According to r²SCAN, harmonic, Zn2Ge3O8 (C2/m) has a ratio of the lowest phonon gap's upper edge to its lower (1 if there is no gap) by r2SCAN of 1, a zero-point energy by r2SCAN of 75.6 meV per atom and a vibrational entropy at 298 K by r2SCAN of 213 J/(mol K).
According to PBEsol+DMFT, LiCuN (Pmn21) has an electronic heat capacity coefficient γ of 1.944 mJ/(mol K²).
At the r²SCAN level, NiRh2Al3 (P4/mmm) shows an energy above hull of 18 meV/atom, a cohesive energy of 5.37 eV/atom, a states at Fermi level of 0.43 per eV per atom, an unenhanced Sommerfeld coefficient of 6.06 mJ/(mol K²) and a density of 7.50 g/cm³.
According to PBEsol+DMFT, the (100) surface of GdCr2Si2 (I4/mmm) (3.8 Å film) has an electronic heat capacity coefficient γ of 31.760 mJ/(mol K²).
According to PBEsol+DMFT, CaMn2P2 (I4/mmm) has an electronic heat capacity coefficient γ of 45.070 mJ/(mol K²).
At the PBEsol+DMFT level, NiAu3 (P4/mmm) shows an electronic heat capacity coefficient γ of 7.156 mJ/(mol K²).
According to r²SCAN, Y4Ru2Au (R-3m) has an energy above hull of 69 meV/atom, a cohesive energy of 5.10 eV/atom, a states at Fermi level of 0.50 per eV per atom, an unenhanced Sommerfeld coefficient of 8.26 mJ/(mol K²), a density of 7.79 g/cm³ and a formation energy with spin-orbit coupling of -0.461 eV/atom.
According to r²SCAN, La2Fe3Co (R-3m) has an energy above hull of 271 meV/atom, a cohesive energy of 4.25 eV/atom, a states at Fermi level of 0.86 per eV per atom, an unenhanced Sommerfeld coefficient of 12.24 mJ/(mol K²) and a density of 7.87 g/cm³.
At the r²SCAN level, Cu4FeSe4 (I-42m) shows an energy above hull of 12 meV/atom, a cohesive energy of 3.64 eV/atom, a states at Fermi level of 0.30 per eV per atom, an unenhanced Sommerfeld coefficient of 6.30 mJ/(mol K²) and a density of 6.02 g/cm³.
At the PBEsol+DMFT level, CrFe2S4 (P-1) shows an electronic heat capacity coefficient γ of 35.245 mJ/(mol K²).
At the r²SCAN+rVV10 level, melt-quenched amorphous Sn-In-O (cation ratio Sn:In = 57:43) (remark: a learned potential made the glass) shows a vibrational entropy at 300 K of 2.51 k_B per atom and a zero-point energy of 65.4 meV/atom.
According to r²SCAN, Mg4In5Ga (P4/mmm) has an energy above hull of 42 meV/atom, a cohesive energy of 2.25 eV/atom, a states at Fermi level of 0.37 per eV per atom, an unenhanced Sommerfeld coefficient of 8.8 mJ/(mol K²) and a density of 5.46 g/cm³.